Formula; Symmetry; Theory; Result
alpha-LiNH2; I-4, no. 82; r2SCAN; "refractive index n_⊥ for polarisation normal to c 1.608; n_c 1.620"
Ba12Cl5F19; P-62m, no. 189; r2SCAN; "refractive index n_⊥ for polarisation normal to c 1.612; n_c 1.620"
Sr2B5O9(OH)·H2O; P1, no. 1; r2SCAN; "refractive index for light polarized at θ = 37° from z and φ = 166° from x 1.610; refractive index for light polarized at θ = 54° from z and φ = −29° from x 1.618; refractive index for light polarized at θ = 82° from z and φ = 66° from x 1.642"
ordered Ba0.75Sr0.25MgF4; Cm, no. 8; r2SCAN; "refractive index for light polarized at θ = 53° from z and φ = 0° from x 1.466; refractive index for light polarized at θ = 37° from z and φ = 180° from x 1.485; n_b 1.493"
Zr3O3N2; Cmc21; r2SCAN; "n (E ∥ a) 2.263; n_b 2.395; n_c 2.339"
ZnAl4As4Se; R3m, no. 160; r2SCAN; "refractive index n_⊥ for polarisation normal to c 2.801; n_c 2.817"
Mg2CdTe3; Cc, no. 9; r2SCAN; "n_b 2.371; refractive index for light polarized at θ = 85° from z and φ = 0° from x 2.373; refractive index for light polarized at θ = 5° from z and φ = 180° from x 2.379"
Cd4BeTe5; I-4, no. 82; r2SCAN and r2SCAN+rVV10; "refractive index n_⊥ for polarisation normal to c 2.728; n_c 2.742"